Computed values

MnN (Pmmn)
functional: r²SCAN
E_form: -0.41 eV atom⁻¹

Hg7S2Se2Te3 (R3m)
functional: PET-OMat-S+D3(BJ) (machine-learned potential)
E_form: -0.11 eV atom⁻¹

TlBiTiSnO₆ (F-43m)
functional: r²SCAN
E_form: -1.78 eV atom⁻¹

Tc₂FeSi (Fm-3m)
functional: r²SCAN
E_form: -0.33 eV atom⁻¹

Mg₄Ru₂CuAg (P4/mmm), superlattice, 3/3 stacking
functional: HSE
E_form: -0.07 eV atom⁻¹

C₅H₅Br₂N (Pca2₁)
functional: r2SCAN+rVV10
E_form: -0.08 eV atom⁻¹

MnCd₂In₄Pb₂ (Cmmm)
functional: r²SCAN
E_form: 0.06 eV atom⁻¹

LaPrCu₂O₂S₂ (P4mm)
functional: r²SCAN
E_form: -2.21 eV atom⁻¹

HfWO₄ (I4₁md)
functional: SOGGA
E_form: -2.60 eV atom⁻¹

Cs₂AgVSe₄ (Fddd)
functional: HSE
E_form: -0.92 eV atom⁻¹

SrMnGe (P4/nmm)
functional: AM05
remark: doubtful: it includes the strain energy of another functional's geometry
E_form: -0.27 eV atom⁻¹

C20H12ClFO2S (P-1)
functional: r2SCAN+rVV10
E_form: -0.10 eV atom⁻¹

FeCo4Pt6Zn (Pmm2)
functional: vdW-DF2
remark: doubtful: it includes the strain energy of another functional's geometry
E_form: 0.01 eV atom⁻¹

Co₂RhBr₈ (C2/m)
functional: r2SCAN+U+rVV10
E_form: -0.46 eV atom⁻¹

Co₂NiCu (P3m1)
functional: SevenNet-0 (machine-learned potential)
E_form: 0.06 eV atom⁻¹

Nb₂CoPt₉ (P4/mmm)
functional: r²SCAN
E_form: -0.52 eV atom⁻¹